Computed values

Formula  Space group  System  Functional  Remark  Result
Sr2CuIn7  P-4m2, #115  -  r²SCAN  -  mean atomic volume 27.1 Å³/atom
Zr8AgAuIn2  C2/m, #12  -  HISS  -  mean atomic volume 21.8 Å³/atom
Ru4RhGa5  P4/mmm, #123  -  r²SCAN  -  mean atomic volume 13.5 Å³/atom
CsBiUO6  Imma  -  r2SCAN shifted to the HSE06 gap  -  calculated offset of the absorption onset above the band gap 0.43 eV; direct optical absorption onset E_onset at 10 μm⁻¹ 2.94 eV; α_direct at λ = 589 nm 0.00 per μm; theoretical maximum power conversion efficiency of a 0.5 μm thick solar cell from direct absorption 8.3 %
LaV6Sn6  P6/mmm, #191  -  r²SCAN  -  volume scaling exponent of the magnetic moment 2.33; bulk modulus under hydrostatic loading 78.0 GPa
MgCoZn11  C2/m, #12  -  r²SCAN  metallic, and in good metals electrons carry most of the heat  bulk-to-shear modulus ratio 3.10; longitudinal sound velocity 4.29 km s⁻¹; shear-wave speed cs 2.04 km s⁻¹; Debye-averaged speed of sound 2.29 km s⁻¹; characteristic Debye temperature Θ 280 K; κ_min 0.78 W/(m K)
MgGa2Te3Se  P1, #1  -  r2SCAN and r2SCAN+rVV10  -  ε∞ 7.33; ionic dielectric constant 2.67; refractive index 2.71; optical anisotropy Δn 0.112; reflectance R (hν < Eg) 0.212; αel 34.2 Å³ per formula unit
CaCTeO5  Pbca, #61  calculated at 300 K  r²SCAN  -  phonon thermal conductivity along the a axis 1.7 W/(m K); lattice thermal conductivity κl in the b direction 2.0 W/(m K); κph ∥ c 1.5 W/(m K)
a-O-Al-Hf (25 at.% Al and 12.5 at.% Hf, balance O)  -  O self-interstitial (O_i), average over sites  HSE06  this method failed its lab check; a learned potential made the glass  effective Hubbard U in charge state -1 -0.55 eV
Bi2CuPtO6  P21/c  -  r2SCAN+U  -  formation energy from the elements -1.04 eV/atom
HgB2C8N8  P-3m1, #164  ultrathin sheet, N = 2 layers  HSE12+SOC  -  calculated bandgap 6.61 eV
Mg4MnTe4Se  I-4, #82  -  HSE06  -  formation energy from the elements -1.05 eV/atom
Pd3(AsO4)2  P-1, #2  -  r²SCAN  -  G-modulus 26.3 GPa; elastic modulus (E) 66.6 GPa; lateral contraction ratio ν 0.27; calculated density 5.36 g/cm3; bulk modulus under hydrostatic loading 27.8 GPa; A^U 9.4
CdZn2Se2Te  P3m1, #156  -  HSE06  -  calculated bandgap 0.75 eV
MgLaAg2  R-3m, #166  -  HSE06  -  electronic density of states near the Fermi level (within about 0.2 eV) 0.719 states/eV per atom; mean magnitude of the group velocity on the Fermi surface 5.597 10⁵ m/s
NaPO3 (sodium metaphosphate)  P-1, #2  O self-interstitial (O_i), in the growth limit that most favours this defect  r2SCAN with HSE06 band edges  -  E_form (EF at midgap) 2.32 eV
MgZrPt  Pnma  -  r²SCAN  -  Zr NQCC (absolute value) 9.64 MHz; position of the highest-frequency peak in the zirconium NQR spectrum 2.85 MHz
Sc2GaAl2  P4/mbm, #127  -  r²SCAN  -  number of electrons in occupied 3d states per Sc atom 1.9; scandium 3d band centre (filled states only, Fermi level at zero) -1.48 eV; number of electrons in occupied 4s states per Ga atom 1.0; gallium 4s band centre (filled states only, Fermi level at zero) -7.10 eV; number of electrons in occupied 4p states per Ga atom 2.6; gallium 4p band centre (filled states only, Fermi level at zero) -3.03 eV
Li8TaNb7O24  R3, #146  -  r²SCAN  -  root-mean-square displacement of Li along one axis at 0 K 0.089 Å; root-mean-square displacement of Ta along one axis at 0 K 0.028 Å; root-mean-square displacement of Nb along one axis at 0 K 0.032 Å; root-mean-square displacement of O along one axis at 0 K 0.056 Å
NaTlPo  P4/nmm, #129  -  r2SCAN+rVV10  -  avg. Bader vol. (Na) 10.2 Å3; avg. Bader vol. (Tl) 36.4 Å3; avg. Bader vol. (Po) 53.5 Å3
ZnCr2Te4  Fd-3m, #227  -  r2SCAN+rVV10  -  net magnetization 0.86 μB/atom
FeIn(AsO4)2  I-4m2, #119  calculated at 300 K  r2SCAN+U  -  median mean free path of heat carriers 9.8 nm; median vg (heat carriers) 2.8 km s⁻¹; κ-weighted median phonon relaxation time 2.7 ps
CaV2Ru3  P4/mmm, #123  -  r²SCAN  -  electric field gradient Vzz at Ca -2.26 ×10²¹ V/m²; Ca-site field-gradient asymmetry parameter 0.00; Ca NQCC (absolute value) 2.23 MHz; position of the highest-frequency peak in the calcium NQR spectrum 0.478 MHz; electric field gradient Vzz at V 0.51 ×10²¹ V/m²; V-site field-gradient asymmetry parameter 0.00
TlFeBr5  P-1, #2  -  r2SCAN+U+rVV10  -  Fe-projected spin moment magnitude from a calculation with spin-orbit coupling 3.86 Bohr magnetons
w-aluminum nitride  -  Ru substitutional on Al (RuAl)  HSE06  -  free-to-bound emission linewidth at 300 K (electron capture in charge state +1) 0.64 eV
Pt5InP  P4/mmm, #123  -  r2SCAN+SOC  The undoped crystal's own electrons and holes change the coefficient by 10 μV/K or more up to 10²⁰ per cm³ at 300 K, up to 10²¹ at 600 K and up to 10²¹ at 900 K, and the second set's often at heavier doping and lower temperature too. Those values, of which some even have their sign reversed, hang on the overlap, and on giving electrons and holes the same relaxation time. r2SCAN can close a real gap. HSE06 gives these bands no gap  undoped a-axis Seebeck coefficient at 300 K 4 uV/K; undoped a-axis Seebeck coefficient at 600 K 5 uV/K; undoped a-axis Seebeck coefficient at 900 K 3 uV/K; intrinsic c-axis thermopower at 300 K -7 uV/K; intrinsic c-axis thermopower at 600 K -14 uV/K; intrinsic c-axis thermopower at 900 K -21 uV/K
Cd2TeS  P-4m2, #115  -  r2SCAN and r2SCAN+rVV10  -  largest linear electro-optic coefficient 4.04 pm/V; largest EO figure of merit n³r 69.6 pm/V; largest n³r divided by the dielectric constant along the field 6.85 pm/V
C10H12S4  P-1, #2  -  r2SCAN+rVV10  -  second-order elastic constant C11 36.3 GPa; second-order elastic constant C12 5.9 GPa; second-order elastic constant C13 13.6 GPa; second-order elastic constant C22 26.0 GPa; second-order elastic constant C23 4.5 GPa; second-order elastic constant C33 19.8 GPa
monolayer SnS2 on Ni(111)  -  -  r2SCAN+rVV10  the sheet didn't stay whole  unrelaxed W_sep 3.01 J/m2; out-of-plane spacing between the 2D layer and the electrode 1.73 Å; work function Φ of the contact 5.00 eV; vacuum level shift on adding the 2D layer 0.216 eV
BaCoN3  C2/m, #12  -  r²SCAN  -  net magnetization 0.00 μB/atom
FeIr  P-6m2  -  r2SCAN with spin-orbit coupling, self-consistent  -  K (self-consistent r2SCAN+SOC) 11.38 MJ/m³; MAE per magnetic atom (r2SCAN, self-consistent) 1.881 meV
Cd2ZnTe2Se  Cmc21  -  r2SCAN+SOC  -  intrinsic thermopower at 600 K -754 uV/K; intrinsic thermopower at 900 K -508 uV/K